{"formula": "La3Co", "sg": "Pnma", "xc": "r2SCAN", "unit-cell volume [Å³]": 474.6, "number of formula units Z": 4}
{"formula": "hexagonal TiFeSi", "sg": "P-62m, no. 189", "xc": "r2SCAN", "conventional cell volume (9 atoms) [Å³]": 118.6}
{"formula": "Sn3Ge", "sg": "Cc", "xc": "r2SCAN", "volume of the unit cell [Å³]": 466.1, "number of formula units Z": 4}
{"formula": "Ag5Se", "sg": "P-62m", "xc": "MACE-MPA-0 (machine-learned potential)", "unit cell volume [Å³]": 111.2, "number of atoms in the cell": 6}
{"formula": "monoclinic CsBa₂ReO₆", "sg": "P2₁/c, no. 14", "xc": "r2SCAN", "unit-cell volume [Å³]": 699.6, "number of atoms in the cell": 40}
{"formula": "tetragonal Ti₂VCN₂", "sg": "I4/mmm, no. 139", "xc": "PBEsol", "unit cell volume [Å³]": 109.6, "number of formula units Z": 2}
{"formula": "tetragonal BaPd₂Sb₂", "sg": "P4/mmm, no. 123", "xc": "PET-OMat-S (machine-learned potential)", "conventional cell volume [Å³]": 129.7, "number of formula units Z": 1}
{"formula": "tetragonal Pb₂TiHfO₆", "sg": "P4mm, no. 99", "xc": "mBEEF", "remark": "doubtful: it relaxed to a cell whose proportions differ from the given one's by over 8%", "cell volume V [Å³]": 140.8, "number of formula units Z": 1}
{"formula": "In8GaBi2", "sg": "Immm", "xc": "r2SCAN", "cell volume (Z = 2) [Å³]": 608.4}
{"formula": "orthorhombic disulfur dibromide", "sg": "Aea2, no. 41", "xc": "r²SCAN+D4", "conventional cell volume [Å³]": 500.5, "number of atoms in the cell": 16, "volume per atom [Å³]": 31.28}
{"formula": "monoclinic Mo₃Al₈", "sg": "C2/m, no. 12", "xc": "PBE", "volume of the conventional unit cell [Å³]": 334.0, "number of atoms in the cell": 22}
{"formula": "hexagonal aluminum nitride", "sg": "P-6m2, no. 187", "xc": "SevenNet-0+D3(BJ) (machine-learned potential)", "volume of the conventional unit cell [Å³]": 16.16, "number of formula units Z": 1}
{"formula": "cubic NbWCr₂", "sg": "Fm-3m, no. 225", "xc": "MACE-MPA-0 (machine-learned potential)", "cell volume V [Å³]": 230.9, "number of atoms in the cell": 16, "volume per atom [Å³]": 14.43}
{"formula": "tetragonal ZrAu₄", "sg": "I4/m, no. 87", "xc": "PET-OMat-S (machine-learned potential)", "volume of the unit cell (10 atoms) [Å³]": 183.5}
{"formula": "cubic SrPb₃", "sg": "Pm-3m, no. 221", "xc": "r2SCAN", "cell volume V [Å³]": 125.7, "number of atoms in the cell": 4, "volume per atom [Å³]": 31.41}
{"formula": "orthorhombic Rb₂SnO₂", "sg": "P2₁2₁2₁, no. 19", "xc": "PBE", "unit cell volume (Z = 4) [Å³]": 517.5}